monoclinic As2Se3 (P21/c), ruthenium at an interstitial site (Ru_i) by DD-RSH-CAM => luminescence band width at 300 K for capture of an electron by the defect with charge +2 0.26 eV
Sc2GeTe4 (C2/m), interstitial scandium (Sc_i) by r²SCAN+rVV10 with HSE06 band edges (remark: further charges may be stable) => PL FWHM (300 K, hole capture, initial charge +2) 0.20 eV
K2Mg2AsP (P4mm), cobalt substitutional on magnesium (CoMg) by r²SCAN+rVV10 with HSE06 band edges => PL FWHM (300 K, hole capture, initial charge -1) 0.32 eV
low quartz (SiO2), gallium substitutional on silicon (GaSi) by DD-RSH-CAM (remark: further charges may be stable) => luminescence band width at 300 K for capture of an electron by the defect with charge 0 0.98 eV
NbS3 (P21/c), chlorine substitutional on sulfur (ClS), 4e Wyckoff site, (x, y, z) = (0.13, 0.07, 0.92) by r²SCAN+rVV10 with HSE06 band edges => PL FWHM (300 K, hole capture, initial charge -1) 0.22 eV
CsHoCdTe3 (Cmcm), magnesium substitutional on holmium (MgHo) by r²SCAN+rVV10 with HSE06 band edges (remark: further charges may be stable) => luminescence band width at 300 K for capture of an electron by the defect with charge 0 0.48 eV
CuMg2AlSe4 (I-42m), Cu vacancy by r²SCAN with HSE06 band edges (remark: further charges may be stable) => luminescence band width at 300 K for capture of an electron by the defect with charge 0 0.25 eV
Ca4Al2Si2O11 (C2), titanium substitutional on aluminum (TiAl) by r²SCAN with HSE06 band edges => PL FWHM (300 K, hole capture, initial charge 0) 0.80 eV
BiSnSbO6 (P-31c), Al on Sn's site by r²SCAN with HSE06 band edges (remark: further charges may be stable) => luminescence band width at 300 K for capture of an electron by the defect with charge 0 0.68 eV
La2Si2O7 (C2/m), Eu on La's site by r²SCAN with HSE06 band edges => PL FWHM (300 K, hole capture, initial charge -1) 0.66 eV
InTe (R3m), tellurium vacancy defect (VTe), 3a site at (0, 0, 0.49) by r²SCAN+rVV10 with HSE06 band edges (remark: further charges may be stable) => PL FWHM (300 K, hole capture, initial charge -2) 0.25 eV
BaMgAsF (P4/nmm), arsenic on the fluorine site (AsF) by r²SCAN with HSE06 band edges (remark: further charges may be stable) => luminescence band width at 300 K for capture of an electron by the defect with charge +1 0.38 eV